monoclinic Zn₂MoO₄(SeO₃) [P2₁, No. 4] by r2SCAN+rVV10 => unit-cell volume 297.0 Å³, number of atoms in the cell 22
cubic MnZn₃ [Pm-3m, No. 221] by DFT (PBEsol) (remark: not the ground state) => cell volume V (Z = 1) 52.15 Å³
TaVS5 [I4mm] by DFT (PBEsol) => conventional cell volume (Z = 2) 432.8 Å³, volume per atom 30.92 Å³
BiThTe [P4/nmm] by r2SCAN meta-GGA => cell volume 189.4 Å³, number of formula units Z 2, volume per atom 31.56 Å³
Rb4Fe10O17 [P-1] by r2SCAN meta-GGA => volume of the unit cell 868.0 Å³, number of atoms in the cell 62, volume per atom 14.00 Å³
monoclinic Sn₃Si₂Ge [Cm, No. 8] by HISS => unit-cell volume 323.7 Å³, number of formula units Z 2
orthorhombic ZrSi₂ [Cmmm, No. 65] by r2SCAN meta-GGA => unit cell volume 203.6 Å³, number of formula units Z 4
orthorhombic Pt₃Te₂ [Cmcm, No. 63] by BEEF-vdW => conventional cell volume 422.3 Å³, number of atoms in the cell 20
wurtzite GaSb [P6₃mc, No. 186] by SevenNet-l3i5 (machine-learned potential) => unit cell volume (4 atoms) 119.1 Å³, volume per atom 29.78 Å³
orthorhombic MgCdHF₃ [Cmcm, No. 63] by SevenNet-0 (machine-learned potential) => unit cell volume 326.5 Å³, number of formula units Z 4
tetragonal V₆TcRh [I4/mmm, No. 139] by r2SCAN meta-GGA => unit-cell volume 212.3 Å³, number of formula units Z 2
chalcopyrite AgAlSe2 [I-42d] by r2SCAN+rVV10 => conventional cell volume (16 atoms) 388.3 Å³, volume per atom 24.27 Å³
orthorhombic Y₂Rh₂Ga [Immm, No. 71] by r2SCAN meta-GGA => conventional cell volume 199.4 Å³, number of formula units Z 2
tetragonal DyScCuAg₃ [P4mm, No. 99] by r2SCAN meta-GGA => volume of the unit cell 113.3 Å³, number of atoms in the cell 6, volume per atom 18.89 Å³
tetragonal HfSn₂ [I4/mcm, No. 140] by r2SCAN meta-GGA => unit-cell volume (Z = 4) 310.4 Å³
InGaTe2S [Cm] by r2SCAN+D3(BJ) => cell volume 577.2 Å³, number of atoms in the cell 20